Calculated properties

With AM05, we obtain for Ti5Ru3 [P4/mmm] a N(E) within ~0.2 eV of E_F of 0.699 states/eV per atom. Calculations on MnSn4Te5 [I4] with r²SCAN+rVV10 yield an E_form of -0.3 eV/atom. Calculations on TiCrAs [Pnma] with r²SCAN yield a plasma frequency ω_p of 1.35 eV, a root-mean-square Fermi velocity of 2.11 ×10⁵ m/s, a λ × ρ_0 of 59.9 ×10⁻¹⁶ Ω m², a plasma frequency along the direction where it is lowest of 1.21 eV, a largest intraband plasma frequency of 1.45 eV and a resistivity–mean free path product along the best axis of 54.8 ×10⁻¹⁶ Ω m². With r²SCAN, we obtain for BaSc2Zr3C5 [C2/m] an average volume per atom of 19 Å^3/atom. With HSE06, we obtain for the CdZnGe2As4 (100) surface [I-4] (terminated by 2 As over CdZnGe2, from the bulk band edges) a surface EA of 4.4 eV. With r²SCAN+rVV10, we obtain for Fm-3m SrS(100) on R-3m NaInSe2(11-20) an ideal work of separation (W_sep) of 0.454 J m⁻², a smallest cross-interface atomic separation of 2.57 Å and an interface dipole barrier of -0.739 eV. Calculations on electron transport in BaZnZr2N4 [Cmcm] with r²SCAN + SOC (remark: The undoped crystal's own electrons and holes change the coefficient by 10 μV/K or more up to 10¹⁸ per cm³ at 900 K, and the second set's often at heavier doping and lower temperature too. Those values hang on the gap, and on giving electrons and holes the same relaxation time. r2SCAN usually makes a gap too narrow. HSE06 gives these bands a gap of 1.49 eV) yield a S at carrier concentration 1e+18 cm⁻³ and T = 300 K of -427 μV K⁻¹, a S at carrier concentration 1e+19 cm⁻³ and T = 300 K of -234 μV K⁻¹, a S at carrier concentration 1e+20 cm⁻³ and T = 300 K of -82 μV K⁻¹ and a S at carrier concentration 1e+21 cm⁻³ and T = 300 K of -23 μV K⁻¹. Calculations on Ti2NbV2B6 [Cmmm] with r²SCAN yield a shear modulus G of 228 GPa, a modulus of elasticity of 530 GPa, a Poisson's coefficient ν of 0.16, a crystal density of 5.60 g/cm^3, a bulk modulus B of 261 GPa and a Ranganathan–Ostoja-Starzewski anisotropy index of 0.12. Calculations on double perovskite Sr2TbRuO6 with r²SCAN yield a shear modulus G of 71.5 GPa, a modulus of elasticity of 185 GPa, a Poisson's coefficient ν of 0.29, a crystal density of 6.40 g/cm^3, a bulk modulus B of 150 GPa and a Ranganathan–Ostoja-Starzewski anisotropy index of 0.37. Calculations on UNb3O10 [Fddd] with r²SCAN+U yield a B/G of 1.99, a longitudinal wave speed c_L of 6.63 km s⁻¹, a shear wave velocity of 3.64 km s⁻¹, an average acoustic velocity of 4.06 km s⁻¹, a θ_D of 506 K and an amorphous limit of the lattice thermal conductivity of 1.4 W/m·K. Calculations on La6BiSb2Se3 [C2/m] with r²SCAN+rVV10 yield an absolute value of the nuclear quadrupole coupling constant of antimony of 23.2 MHz and a highest pure quadrupole resonance frequency of antimony of 6.94 MHz. Calculations on the Ti–Se complex (Ti(Mo)–Se(S)) in molybdenite (MoS2) [P63/mmc] with HSE06 (remark: shallow levels aren't counted) yield a most positive stable net charge of 0 e and a lowest stable q of -2 e. With GGA-PBEsol, we obtain for Ba2GaSn6 [Fm-3m] a Voigt–Reuss–Hill shear modulus of 9.11 GPa, a Young's modulus (Voigt–Reuss–Hill average) of 25.26 GPa, a single-crystal elastic constant C11 of 65.31 GPa, a single-crystal elastic constant C12 of 23.23 GPa, a single-crystal elastic constant C44 of 4.79 GPa and a polycrystalline Poisson's ratio ν (Hill average) of 0.387. With r²SCAN + SOC, we obtain for Ba2SnTe3 [C2/c] a Seebeck coefficient along the maximum-conductivity direction at zero doping and T = 900 K of -1022 μV K⁻¹, a Seebeck coeff. (intrinsic, 2nd most conductive direction, 900 K) of -752 μV K⁻¹ and a Seebeck coeff. (intrinsic, 3rd most conductive direction, 900 K) of -369 μV K⁻¹. Calculations on electron transport in CaZn(AsO4)F [C2/c] with HSE06 + SOC yield a S at carrier concentration 1e+18 cm⁻³ and T = 300 K of -382 μV K⁻¹, a S at carrier concentration 1e+19 cm⁻³ and T = 300 K of -193 μV K⁻¹ and a S at carrier concentration 1e+20 cm⁻³ and T = 300 K of -58 μV K⁻¹. Calculations on Cs2CaGeBr6 [Fm-3m] with r²SCAN+rVV10 yield a m*_DOS (electrons) of 1.2 mₑ, an effective conduction band density of states (300 K) of 3.3e+19 cm^-3, a CB1–CB2 separation of 0.47 eV, an effective mass of a hole (m*_h) of 1.6 mₑ, a m_dh* of 4.5 mₑ and a 300 K effective density of valence-band states N_V of 2.4e+20 cm^-3. Calculations on SrCu2F6 [C2/m] with r²SCAN yield an elastic stiffness constant C11 of 78.8 GPa, an elastic stiffness constant C12 of 43.4 GPa, an elastic stiffness constant C13 of 49.3 GPa, an elastic stiffness constant C22 of 123 GPa, an elastic stiffness constant C23 of 49.7 GPa and an elastic stiffness constant C33 of 73.1 GPa. Calculations on BaSrAu2In2 [P-3m1] with r²SCAN yield a bulk modulus K of 42 GPa. With r²SCAN+rVV10, we obtain for a film of CaBr2 (100) on triclinic HfZrO4 (110) [baddeleyite (110)] an ideal work of separation (W_sep) of 0.94 J m⁻², a smallest cross-interface atomic separation of 2.22 Å and an interface dipole barrier of 1.88 eV. With GGA-PBEsol, we obtain for Al2Ga2S5Se [C2] (+1.5% biaxial strain in the (001) plane, other dimensions held) a directional harmonic mean hole mass ⟨1/m_h*⟩⁻¹ of 0.630 mₑ and an average of the two in-plane principal stresses (tension taken as positive) of 3.246 GPa. Calculations on electron transport in CaTe2 [I4/mcm] with r²SCAN + SOC (remark: The undoped crystal's own electrons and holes change the coefficient by 10 μV/K or more up to 10¹⁸ per cm³ at 300 K, up to 10¹⁹ at 600 K and up to 10²⁰ at 900 K, and the second set's often at heavier doping and lower temperature too. Those values hang on the gap, and on giving electrons and holes the same relaxation time. r2SCAN usually makes a gap too narrow. HSE06 gives these bands a gap of 0.58 eV) yield a S at carrier concentration 1e+18 cm⁻³ and T = 900 K of -63 μV K⁻¹, a S at carrier concentration 1e+19 cm⁻³ and T = 900 K of -110 μV K⁻¹, a S at carrier concentration 1e+20 cm⁻³ and T = 900 K of -316 μV K⁻¹ and a S at carrier concentration 1e+21 cm⁻³ and T = 900 K of -198 μV K⁻¹. Calculations on Ba2CuZnO4 [P4/mmm] with r²SCAN yield a net magnetic moment μ of 0.0 Bohr magnetons per atom. Calculations on electron transport in CuAu-ordered InGaP2 [P-4m2] with PBEsol on HSE06 bands yield a transport effective mass along the a axis at 300 K of 0.12 mₑ and a conductivity effective mass m*_σ along c (T = 300 K) of 0.14 mₑ. With r²SCAN+U and HSE06, we obtain for MnHfSb2O8 [Cmmm] a strongest infrared line wavenumber of 364 cm-1, an infrared intensity I_IR of the strongest IR-active phonon of 2883 km/mol, a ΣI_IR of 10421 km/mol and a wavenumber of the highest-lying longitudinal polar phonon of 826 cm-1. With r²SCAN+U, we obtain for CuMn2O5 [Cc] a shear modulus G of 87.3 GPa, a modulus of elasticity of 227 GPa, a Poisson's coefficient ν of 0.30, a crystal density of 5.45 g/cm^3, a bulk modulus B of 187 GPa and a Ranganathan–Ostoja-Starzewski anisotropy index of 0.36. With r²SCAN+rVV10, we obtain for P6/mmm TiB2(0001) on Fm-3m VH2(111) an ideal work of separation (W_sep) of 4.55 J m⁻², a smallest cross-interface atomic separation of 2.19 Å and a contact potential difference V_CPD of 0.37 eV. With r²SCAN+U, we obtain for RbMnGaF6 [P312] a 300 K effective density of valence-band states N_V of 2.7e+21 cm^-3, an energy separation to the next valence band of the same spin of 0.00 eV and an E_VBM − E_VBM(opposite spin) of 2.95 eV. Calculations on Mn9Co7 [Pm-3m] with r²SCAN yield an E_form of -0.1 eV/atom. Calculations on a Mg dopant on an In site (Mg(In)) in Sr2InTaO6 [P21/c] (in the growth that favours it most) with r²SCAN with HSE06 band edges yield a formation energy in the -1 charge state with the Fermi level at the valence band maximum of 2.12 eV. With r²SCAN, we obtain for a C interstitial defect (C(i)) in Tb2MgNi9Zn3B3 [R-3m] (remark: 4f moments left out) a difference in total cell magnetic moment (with minus without one interstitial C atom) of 0.00 Bohr magnetons. Calculations on YScRuIn [P4mm] with r²SCAN yield an orbital-resolved DOS at E_F for Y 4d (eV⁻¹ per Y atom) of 0.42, an orbital-resolved DOS at E_F for Sc 3d (eV⁻¹ per Sc atom) of 0.30, an orbital-resolved DOS at E_F for Ru 4d (eV⁻¹ per Ru atom) of 0.28, an orbital-resolved DOS at E_F for In 5s (eV⁻¹ per In atom) of 0.023 and an orbital-resolved DOS at E_F for In 5p (eV⁻¹ per In atom) of 0.37. Calculations on a Bi dopant on a Sn site (Bi(Sn)) (site 2 of 3) in La2Pt3AgSn4 [P-4m2] (1 in 16) with MS-PBEl yield a N(E) within ~0.4 eV of E_F of 0.452 states/eV per atom.